DFT results

## cubic Nd3Lu (Pm-3m)
r²SCAN results
spread of the superconducting gap over the Fermi surface in r2SCAN: 26 %
coherence length without defects in r2SCAN: 71 nm
London penetration depth without defects in r2SCAN: 68 nm
product of λ and the phonons' mean square energy in r2SCAN: 60 meV²
logarithmic mean energy of the phonons that couple: 7.4 meV